DFT results

Calculations on cubic strontium manganese oxide SrMnO₃ [Pm3̄m] with r²SCAN+U yield a distance to the next valence band of its spin of 0.00 eV.
With r²SCAN+U+rVV10, we obtain for trigonal cesium thallium cobalt bromide Cs₃TlCo₂Br₈ [P3̄m1] a distance to the next valence band of its spin of 0.19 eV.
Calculations on LaZnFeSnO6 [Pc] with r²SCAN+U yield a distance to the next valence band of its spin of 0.00 eV.
With r²SCAN+U, we obtain for triclinic potassium uranium chloride K₂UCl₆ [P1̄] a distance to the next valence band of its spin of 0.04 eV and a distance to the valence top of the other spin of 1.49 eV.
With r2SCAN meta-GGA, we obtain for tetragonal sodium osmium fluoride NaOsF₈ [P4/nmm] a distance to the next valence band of its spin of 0.00 eV.
With r²SCAN+rVV10, we obtain for KUS3 [Pm-3m] a distance to the next valence band of its spin of 0.00 eV.
Calculations on CsCu(SO4)2 [C2/m] with r2SCAN meta-GGA yield a distance to the next valence band of its spin of 0.06 eV.
With r2SCAN meta-GGA, we obtain for Sr2RhRuO8 [P1] a distance to the next valence band of its spin of 0.01 eV.
With r2SCAN meta-GGA, we obtain for monoclinic thallium gold fluoride Tl₂AuF₈ [C2/m] a distance to the next valence band of its spin of 1.43 eV.
Calculations on cubic sodium gallium chromium sulfide NaGaCr₄S₈ [F4̄3m] with r2SCAN meta-GGA yield a distance to the next valence band of its spin of 0.00 eV.
With r²SCAN+rVV10, we obtain for monoclinic Cl8 H2 Tc1 Tl1 [C2/m] a distance to the next valence band of its spin of 0.47 eV.
With r²SCAN+U+rVV10, we obtain for MnGa2Br2Cl6 [C2/m] a distance to the next valence band of its spin of 0.00 eV.
With r2SCAN meta-GGA, we obtain for cubic barium vanadium hydride Ba₂VH₆ [Fm3̄m] a distance to the next valence band of its spin of 0.00 eV.
With r²SCAN+U, we obtain for Mn4OF8 [Cc] a distance to the next valence band of its spin of 0.00 eV.
Calculations on tetragonal sodium cadmium cobalt oxide Na₂CdCoO₄ [I4̄] with r²SCAN+U yield a distance to the next valence band of its spin of 0.00 eV.
Calculations on triclinic francium lithium cobalt oxide Fr₂Li₂CoO₄ [P1̄] with r²SCAN+U yield a distance to the next valence band of its spin of 0.04 eV.
Calculations on orthorhombic ordered LiMg₀.₅Hg₀.₅F₄ [Cmmm] with r2SCAN meta-GGA yield a distance to the next valence band of its spin of 0.00 eV.
With r²SCAN+rVV10, we obtain for monoclinic cesium cobalt zirconium selenide CsCoZrSe₃ [P2₁/m] a distance to the next valence band of its spin of 0.25 eV.
With r2SCAN meta-GGA, we obtain for CsRb3Os2O8 [P-3m1] a distance to the next valence band of its spin of 0.00 eV.
With r2SCAN meta-GGA, we obtain for orthorhombic lithium uranium selenide Li₂USe₃ [Cmmm] a distance to the next valence band of its spin of 0.01 eV.
With r²SCAN+U, we obtain for RbFeO2 [Pbca] a distance to the next valence band of its spin of 0.00 eV.
Calculations on hodgkinsonite (Zn₂MnSiO₄(OH)₂) with r²SCAN+U yield a distance to the next valence band of its spin of 0.10 eV.
Calculations on cubic rubidium bismuth plutonium oxide Rb₂BiPuO₆ [Fm3̄m] with r2SCAN meta-GGA yield a distance to the next valence band of its spin of 0.21 eV.
With r2SCAN meta-GGA, we obtain for monoclinic actinium copper uranium sulfide Ac₂CuUS₆ [C2/m] a distance to the next valence band of its spin of 0.05 eV.